Calculated properties

| formula | symmetry | case | functional | remark | lowest zone-center optical phonon frequency (negative if imaginary) [1/cm] |
|---|---|---|---|---|---|
| trigonal ordered Hf<sub>0.8</sub>Zr<sub>0.2</sub>S<sub>1.8</sub>Te<sub>0.2</sub> | P3m1, No. 156 | - | r2SCAN+D3(BJ) | - | 12.63 |
| orthorhombic ordered In<sub>0.25</sub>Ga<sub>0.75</sub>P<sub>0.25</sub>Sb<sub>0.5</sub>As<sub>0.25</sub> | Pmm2, No. 25 | -3% uniaxial strain along [001] | DFT (PBEsol) | - | 52.17 |
| tetragonal ordered Mg<sub>0.4</sub>Cd<sub>0.2</sub>Zn<sub>0.4</sub>S | I-4m2, No. 119 | - | WC | - | 43.38 |
| cubic CaIn<sub>2</sub>O<sub>4</sub> | Fd-3m, No. 227 | -3.6% biaxial strain in the (001) plane, other dimensions held | HSE06 hybrid DFT | - | 85.12 |
| orthorhombic ZnSnO<sub>3</sub> | Amm2, No. 38 | - | MACE-MPA-0+D3(BJ) (machine-learned potential) | - | -43.58 |
| orthorhombic SrCaNi<sub>2</sub>Zn | Imm2, No. 44 | on the lattice of SrCaPd2Zn | r2SCAN meta-GGA | - | 86.67 |
| Sr2AsI | R-3m | - | HSE06 hybrid DFT | - | 52.55 |
| orthorhombic ordered LuSBr<sub>0.5</sub>I<sub>0.5</sub> | Pmm2, No. 25 | - | r2SCAN+D3(BJ) | doubtful | 45.84 |